Simulation summary

With HSE06 with spin–orbit coupling, we obtain for holes in GaF3 [R-3c] (remark: The holes are so heavy that they may hop rather than move in bands, which the calculation assumes) a S at carrier concentration 1e+18 cm⁻³ and T = 600 K of 913 uV/K, a S at carrier concentration 1e+19 cm⁻³ and T = 600 K of 715 uV/K, a S at carrier concentration 1e+20 cm⁻³ and T = 600 K of 517 uV/K and a S at carrier concentration 1e+21 cm⁻³ and T = 600 K of 318 uV/K.

With r2SCAN with spin–orbit coupling, we obtain for holes in Sb2Se2S [R3m, no. 160] (remark: The undoped crystal's own electrons and holes change the coefficient by 10 μV/K or more up to 10¹⁸ per cm³ at 600 K and up to 10¹⁹ at 900 K, and the second set's often at heavier doping and lower temperature too. Those values hang on the gap, and on giving electrons and holes the same relaxation time. r2SCAN usually makes a gap too narrow. HSE06 gives these bands a gap of 0.55 eV) a S at carrier concentration 1e+18 cm⁻³ and T = 600 K of 314 uV/K, a S at carrier concentration 1e+19 cm⁻³ and T = 600 K of 450 uV/K, a S at carrier concentration 1e+20 cm⁻³ and T = 600 K of 269 uV/K and a S at carrier concentration 1e+21 cm⁻³ and T = 600 K of 104 uV/K.

Calculations on electrons in hafnium(IV) nitride [C2/m, no. 12] with HSE06 with spin–orbit coupling yield a S at carrier concentration 1e+18 cm⁻³ and T = 600 K of -583 uV/K, a S at carrier concentration 1e+19 cm⁻³ and T = 600 K of -386 uV/K, a S at carrier concentration 1e+20 cm⁻³ and T = 600 K of -194 uV/K and a S at carrier concentration 1e+21 cm⁻³ and T = 600 K of -52 uV/K.

With HSE06 with spin–orbit coupling, we obtain for electrons in cinnabar-type mercury selenide a S at carrier concentration 1e+18 cm⁻³ and T = 600 K of -475 uV/K, a S at carrier concentration 1e+19 cm⁻³ and T = 600 K of -279 uV/K and a S at carrier concentration 1e+20 cm⁻³ and T = 600 K of -102 uV/K.

With r2SCAN with spin–orbit coupling, we obtain for electrons in VTiAgO5 [C2/c, no. 15] a S at carrier concentration 1e+18 cm⁻³ and T = 600 K of -646 uV/K, a S at carrier concentration 1e+19 cm⁻³ and T = 600 K of -449 uV/K, a S at carrier concentration 1e+20 cm⁻³ and T = 600 K of -261 uV/K and a S at carrier concentration 1e+21 cm⁻³ and T = 600 K of -108 uV/K.

Calculations on holes in germanium telluride [Pnma, no. 62] with HSE06 with spin–orbit coupling yield a S at carrier concentration 1e+18 cm⁻³ and T = 600 K of 364 uV/K, a S at carrier concentration 1e+19 cm⁻³ and T = 600 K of 319 uV/K, a S at carrier concentration 1e+20 cm⁻³ and T = 600 K of 148 uV/K and a S at carrier concentration 1e+21 cm⁻³ and T = 600 K of 53 uV/K.

Calculations on holes in HfBa2Se2S2 [I4/mmm, no. 139] with HSE06 with spin–orbit coupling yield a S at carrier concentration 1e+18 cm⁻³ and T = 600 K of 638 uV/K, a S at carrier concentration 1e+19 cm⁻³ and T = 600 K of 442 uV/K, a S at carrier concentration 1e+20 cm⁻³ and T = 600 K of 263 uV/K and a S at carrier concentration 1e+21 cm⁻³ and T = 600 K of 121 uV/K.

Calculations on electrons in Sr2CaSe3 [P-3m1] with r2SCAN with spin–orbit coupling yield a S at carrier concentration 1e+18 cm⁻³ and T = 600 K of -582 uV/K, a S at carrier concentration 1e+19 cm⁻³ and T = 600 K of -385 uV/K, a S at carrier concentration 1e+20 cm⁻³ and T = 600 K of -196 uV/K and a S at carrier concentration 1e+21 cm⁻³ and T = 600 K of -61 uV/K.

With HSE06 with spin–orbit coupling, we obtain for electrons in CuGaS2 [Pmn21] a S at carrier concentration 1e+18 cm⁻³ and T = 600 K of -369 uV/K, a S at carrier concentration 1e+19 cm⁻³ and T = 600 K of -185 uV/K and a S at carrier concentration 1e+20 cm⁻³ and T = 600 K of -67 uV/K.

Calculations on holes in TbLiO2 [Pnma, no. 62] with r2SCAN with spin–orbit coupling (remark: The holes are so heavy that they may hop rather than move in bands, which the calculation assumes) yield a S at carrier concentration 1e+18 cm⁻³ and T = 600 K of 862 uV/K, a S at carrier concentration 1e+19 cm⁻³ and T = 600 K of 663 uV/K, a S at carrier concentration 1e+20 cm⁻³ and T = 600 K of 465 uV/K and a S at carrier concentration 1e+21 cm⁻³ and T = 600 K of 267 uV/K.

With HSE06 with spin–orbit coupling, we obtain for holes in Rh2CaSi2 [I4/mmm, no. 139] a S at carrier concentration 1e+18 cm⁻³ and T = 600 K of 2 uV/K, a S at carrier concentration 1e+19 cm⁻³ and T = 600 K of 2 uV/K, a S at carrier concentration 1e+20 cm⁻³ and T = 600 K of 2 uV/K and a S at carrier concentration 1e+21 cm⁻³ and T = 600 K of 1 uV/K.

Calculations on electrons in In4GeS4 [Pa-3, no. 205] with r2SCAN with spin–orbit coupling yield a S at carrier concentration 1e+18 cm⁻³ and T = 600 K of -358 uV/K, a S at carrier concentration 1e+19 cm⁻³ and T = 600 K of -174 uV/K and a S at carrier concentration 1e+20 cm⁻³ and T = 600 K of -54 uV/K.

With r2SCAN with spin–orbit coupling, we obtain for holes in PdRuHf2Sb2 [I-42d, no. 122] (remark: The undoped crystal's own electrons and holes change the coefficient by 10 μV/K or more up to 10¹⁸ per cm³ at 900 K, and the second set's often at heavier doping and lower temperature too. Those values hang on the gap, and on giving electrons and holes the same relaxation time. HSE06 gives these bands a gap of 1.12 eV) a S at carrier concentration 1e+18 cm⁻³ and T = 600 K of 671 uV/K, a S at carrier concentration 1e+19 cm⁻³ and T = 600 K of 474 uV/K, a S at carrier concentration 1e+20 cm⁻³ and T = 600 K of 281 uV/K and a S at carrier concentration 1e+21 cm⁻³ and T = 600 K of 126 uV/K.